Compound	Symmetry	Case	Method	Mean atomic volume [Å3/atom]
Ca5YMg4	Pmmm, orthorhombic	-	DFT-r2SCAN	32.7
Pt2Ge2TeS	P21	at 10 GPa	AM05	17.7